Calculated properties

crystal, symmetry, system, functional, remark, result
Ba3LaY2Te6, C2/m, -, r²SCAN+rVV10, -, PDOS(EF) of barium 5d orbitals per eV per atom of Ba 0.55; PDOS(EF) of lanthanum 5d orbitals per eV per atom of La 1.14; PDOS(EF) of lanthanum 4f orbitals per eV per atom of La 0.17; PDOS(EF) of yttrium 4d orbitals per eV per atom of Y 1.02; PDOS(EF) of tellurium 5s orbitals per eV per atom of Te 0.003; PDOS(EF) of tellurium 5p orbitals per eV per atom of Te 0.063
C₁₂H₁₈IN, P2₁, -, r²SCAN+rVV10, -, C 2p PDOS per atom integrated over occupied states 2.9; barycentre of the filled part of the C 2p band referenced to the valence band edge Ev -5.33 eV; H 1s PDOS per atom integrated over occupied states 0.7; barycentre of the filled part of the H 1s band referenced to the valence band edge Ev -5.81 eV; N 2p PDOS per atom integrated over occupied states 2.5; barycentre of the filled part of the N 2p band referenced to the valence band edge Ev -6.65 eV
TlAg₂PO₄, I222, -, r2SCAN, -, P 3p PDOS per atom integrated over occupied states 1.1; barycentre of the filled part of the P 3p band referenced to the valence band edge Ev -6.13 eV; O 2p PDOS per atom integrated over occupied states 5.0; barycentre of the filled part of the O 2p band referenced to the valence band edge Ev -3.95 eV
SrAl₂O(BO₃)₂, R3̄c, -, r2SCAN, -, hole eff. mass (ab plane) 16 m_0; hole effective mass along c 7.4 m_0
La₃Ni₂B₂N₃, I4/mmm, -, r2SCAN, -, relative increase in electrical resistivity with temperature at 300 K 0.42 % per K; ρ(77 K) 2.8 μΩ cm; 8 nm wire resistivity at 300 K along the best of three axes 34 μΩ cm; current-weighted electron mean free path at 300 K 5.7 nm; τ_Drude (300 K) 9.7 fs; electronic thermal conductivity from the Wiedemann–Franz law at 300 K 26 W/m·K
Cs₃ReF₈, P6₃mc, -, r2SCAN, -, splitting between the top valence band and the next same-spin band 0.00 eV; separation of the valence-band edges of the two spin channels 1.31 eV
Y3RhPt2Sn3, P-62m, -, r2SCAN, -, rigidity modulus 44.3 GPa; Young's modulus 118 GPa; Poisson's ratio (μ) 0.33; density ρ 9.64 g/cm3; bulk modulus 117 GPa; universal elastic anisotropy index 2.8
(1 0 0) AgCuAl₂S₄ surface, I4̄2m, 13.3 Å slab, sX-LDA, -, surface EA 5.27 eV
LiAgBaF₆, P312, -, r2SCAN, -, asymptotic Curie temperature -4.6 K
Co₂ZnGa, P4/mmm, -, r2SCAN, "With all its spins parallel, the crystal lies 30 meV per spin above this order in r2SCAN, which is far less than in the model. So its spins don't follow the model, and none of these values can be relied on", mean Co spin magnetic moment including the spin polarization it induces 0.96 μB
MnFe₅Al₆, Cmmm, -, "Meep, on r²SCAN", -, dense-line contrast of the mask 92.5 %; reticle-induced offset in best focus between two pitches 8.3 nm
Ba₂InOsO₆, Fm3̄m, -, HSE06, -, ΔHf -2.02 eV per atom
Na4PaPu3S8, R-3m, -, r2SCAN, -, magnetic moment at the Pa site 1.03 μB; magnetic moment at the Pu site 4.92 μB
LiTiPtAl, F4̄3m, -, r2SCAN, -, calculated E_gap 1.17 eV
Cs₂HgZn₂H₆, P1̄, -, r2SCAN, -, energy offset between the first and second valence bands 0.90 eV
SnGeSi₄C₄, Cm, biaxially strained by -2.4% in the (010) plane, PET-OMAD-S (machine-learned potential), -, E_strain 17.86 meV per atom; mean in-plane stress (negative in compression) -9.264 GPa
K2WO2F4, C2/m, -, r2SCAN, -, E_hull 119 meV per atom; cohesive energy (E_coh) 4.85 eV per atom; density ρ 4.52 g/cm3; formation energy with SOC -2.744 eV per atom
K₃Sm(PO₄)₂, P2₁/m, -, r2SCAN, -, O 2p PDOS per atom integrated over occupied states 5.1; barycentre of the filled part of the O 2p band referenced to the valence band edge Ev -2.41 eV
MgB₄, Pnma, -, LDA, -, calculated E_gap 0.35 eV
CsGdHgSe₃, Cmcm, -, r²SCAN+rVV10, -, 44 component of the elastic stiffness tensor in Voigt notation 11.6 GPa; 55 component of the elastic stiffness tensor in Voigt notation 19.9 GPa; 66 component of the elastic stiffness tensor in Voigt notation 16.3 GPa
BaAg₂InSn, Imm2, -, r2SCAN, -, In 5p PDOS per atom integrated over occupied states 2.5; mean energy of the filled indium 5p states measured from the Fermi level -2.60 eV; Sn 5s PDOS per atom integrated over occupied states 1.5; mean energy of the filled tin 5s states measured from the Fermi level -7.41 eV; Sn 5p PDOS per atom integrated over occupied states 3.4; mean energy of the filled tin 5p states measured from the Fermi level -2.39 eV
La₄Si₂O₇Se₃, I4₁/amd, -, r2SCAN, -, bulk modulus 105 GPa
CaV2O4, Fddd, -, r²SCAN+U, -, mean atoms-in-molecules (AIM) charge on Ca 1.57 e; mean atoms-in-molecules (AIM) charge on V 1.92 e; mean atoms-in-molecules (AIM) charge on O -1.35 e
ScRhAl₅, P4/mmm, -, r2SCAN, -, free-carrier plasma energy without interband screening 4.93 eV; lowest of the three principal unscreened plasma energies 4.06 eV; lowest plasmon energy ħω_pl 16.59 eV; fraction of incident sunlight absorbed by an opaque specimen 44 %; visible light transmittance of a 10 nm film 22 %; width of the hyperbolic region 0.00 eV